Computed values

crystal & symmetry & theory & remark & result \\
\hline
CrV$_{10}$ & C2/m, no. 12 & r2SCAN+rVV10 & - & volume of the conventional unit cell 285.1 Å³; number of formula units Z 2; volume per atom 12.96 Å³ \\
Au$_5$MgSc$_4$ & P4/mmm, no. 123 & r2SCAN & - & volume of the conventional unit cell (Z = 1) 190.6 Å³ \\
B2 OsZr & - & r2SCAN & - & volume of the conventional unit cell 35.06 Å³; number of formula units Z 1 \\
ScTiMn2Cu8Ga4 & I4/mmm & PBEsol & - & volume of the conventional unit cell 420.4 Å³; number of formula units Z 2 \\
Sn$_2$MgPbS$_4$ & Cmmm, no. 65 & PBEsol & - & volume of the conventional unit cell (Z = 2) 362.1 Å³; volume per atom 22.63 Å³ \\
Zn$_2$MgTe$_3$ & Imm2, no. 44 & PBEsol & - & volume of the conventional unit cell 356.0 Å³; number of formula units Z 2 \\
Co$_4$Cu$_3$Si & I4/mmm, no. 139 & PET-OMat-S (machine-learned potential) & - & volume of the conventional unit cell (Z = 2) 177.0 Å³ \\
CdI2-type tin diselenide & - & PBE+D3(BJ) & - & volume of the conventional unit cell (3 atoms) 76.75 Å³; volume per atom 25.58 Å³ \\
NpNaSeS & R3m, no. 160 & r2SCAN+rVV10 & - & volume of the conventional unit cell (hexagonal axes, 12 atoms) 310.9 Å³ \\
InNaSe$_2$ & R$\bar{3}$m, no. 166 & r2SCAN & - & volume of the conventional unit cell (hexagonal axes, 12 atoms) 289.0 Å³ \\
LaSbO$_2$Te & I4mm, no. 107 & TM & - & volume of the conventional unit cell (10 atoms) 196.5 Å³ \\
Li$_3$InO$_2$ & Cmme, no. 67 & r2SCAN & - & volume of the conventional unit cell 336.3 Å³; number of atoms in the cell 24; volume per atom 14.01 Å³ \\
cubic perovskite NiTlF$_3$ & - & PET-OMat-S (machine-learned potential) & - & volume of the conventional unit cell 71.34 Å³; number of formula units Z 1 \\
Ba5C24F8 & P-3 & r2SCAN & - & volume of the conventional unit cell (37 atoms) 494.3 Å³ \\
MgCa$_3$Si$_2$ & Pmc2$_1$, no. 26 & r2SCAN+rVV10 & - & volume of the conventional unit cell 299.0 Å³; number of atoms in the cell 12 \\
molybdenum trifluoride & Pnma, no. 62 & HSE06 & - & volume of the conventional unit cell 492.8 Å³; number of formula units Z 8 \\
cubic perovskite cesium tin fluoride & - & PBE & - & volume of the conventional unit cell (Z = 1) 111.0 Å³ \\
Sr2SbH2 & I4/mmm & PBEsol & - & volume of the conventional unit cell 218.3 Å³; number of formula units Z 2 \\
VNbO$_4$ & Pmn2$_1$, no. 31 & PET-OMat-S (machine-learned potential) & - & volume of the conventional unit cell (12 atoms) 141.6 Å³ \\
Ir$_2$ZnGe & Fm$\bar{3}$m, no. 225 & PBEsol & - & volume of the conventional unit cell (Z = 4) 219.5 Å³; volume per atom 13.72 Å³ \\
Mn$_2$TiCrZr$_2$ & Cmcm, no. 63 & HISS & doubtful: it relaxed to a cell whose proportions differ from the given one's by over 8% & volume of the conventional unit cell 368.7 Å³; number of formula units Z 4 \\
YNdC & R$\bar{3}$m, no. 166 & rev-vdW-DF2 & - & volume of the conventional unit cell (hexagonal axes, Z = 6) 429.8 Å³; volume per atom 23.88 Å³ \\
Sc$_4$AsTe$_3$ & Cmmm, no. 65 & r2SCAN & - & volume of the conventional unit cell 389.1 Å³; number of formula units Z 2; volume per atom 24.32 Å³ \\
Sb$_2$Te & C2/m, no. 12 & rev-vdW-DF2 & - & volume of the conventional unit cell (Z = 4) 385.2 Å³ \\